Simulation summary

* 15R-zinc sulfide (#160), (112̄3) facet: r2SCAN+rVV10 surface formation energy 0.82 J/m^2
* Bi₃Li₃Si₂O₁₀ (#7), (010) facet: r²SCAN surface formation energy 0.57 J/m^2
* TiTa3Pt8 (Amm2), (010) surface: r²SCAN surface formation energy 2.40 J/m^2
* Al₁₅La₁₆SbO₄₈ (#146), (011̄2) facet: r²SCAN (remark: may be polar) surface formation energy 1.59 J/m^2
* CrNbN (#129), (110) facet, 4.2 Å film: PET-OMat-S (machine-learned potential) surface formation energy 1.66 J/m^2
* PtZn₁₅O₁₆ (#8), (010) facet: r²SCAN surface formation energy 0.93 J/m^2
* niobium diarsenide (#12), (101̄) facet: r²SCAN surface formation energy 1.06 J/m^2
* AlCr₂VB₄ (#47), (001) facet, outermost layer a half-occupied layer of Al, subsurface Cr: r²SCAN surface formation energy 2.46 J/m^2
* Co3NiSiGe (Pmn21), (100) surface, 7.4 Å film: GGA-PBEsol surface formation energy 2.40 J/m^2
* GaP3O9 (Cc), (111) surface: r²SCAN (remark: may be polar) surface formation energy 1.01 J/m^2
* Lu2Ge2O7 (C2/m), (111) surface: r²SCAN surface formation energy 1.25 J/m^2
* MoZr₁₅O₃₂ (#1), (21̄0) facet: r²SCAN surface formation energy 1.27 J/m^2
* Pd₆La₂H (#225), (111) facet: r²SCAN surface formation energy 1.01 J/m^2
* 6H-TcBaO₃ (#194), (213̄0) facet: r²SCAN surface formation energy 1.34 J/m^2
* TaNi5Be2 (P4/mmm), (001) surface, no spin: r²SCAN surface formation energy 2.47 J/m^2
* Sr2Cu2ZnO2S2 (I4/mmm), (102) surface: r2SCAN+rVV10 surface formation energy 0.98 J/m^2
* Cd₂GeSiP₄ (#82), (110) facet: r²SCAN surface formation energy 0.76 J/m^2
* Cu4S3 (P21212), (100) surface: r²SCAN surface formation energy 0.48 J/m^2
* CsSbSe2 (P21/c), (010) surface, ending in half a plane of Se over Sb, Se, Cs, Cs, Se, Sb, 2 Se and Sb: r2SCAN+rVV10 surface formation energy 0.30 J/m^2
* Y₂TeSe₂ (#71), (011) facet: r2SCAN+rVV10 surface formation energy 0.47 J/m^2
* In₆RhFe (#31), (101) facet: r²SCAN surface formation energy 0.83 J/m^2
* Sc17Ti4Ta4C21 (P-1), (101) surface: r²SCAN surface formation energy 1.78 J/m^2
* TiGeO₄ (#65), (010) facet, outermost layer O, subsurface TiGeO₂: r²SCAN surface formation energy 1.12 J/m^2
* ordered Ba₀.₇₅Sr₀.₂₅F₂ (#139), (112) facet, outermost layer F, subsurface 3 F: r²SCAN surface formation energy 0.36 J/m^2
* strontium metaniobate (#60), (110) facet: r²SCAN surface formation energy 0.93 J/m^2
* germanium nitride (#70), (010) facet: r²SCAN surface formation energy 1.46 J/m^2
* Cd₃Te₂S (#156), (112̄0) facet: r²SCAN surface formation energy 0.24 J/m^2
* CoAlF6 (Fm-3m), (311) surface: r²SCAN (remark: may be polar) surface formation energy 0.73 J/m^2
* Ga₆Pd (#63), (221) facet: r²SCAN surface formation energy 0.61 J/m^2
* HfRb₄O₄ (#14), (031) facet: r²SCAN (remark: perhaps lowered by a distortion) surface formation energy 0.37 J/m^2
* La₅N₄ (#71), (010) facet: r²SCAN surface formation energy 0.68 J/m^2
* Hg₂CdTe₃ (#119), (100) facet, 9.2 Å film: PET-OMAD-S (machine-learned potential) surface formation energy 0.18 J/m^2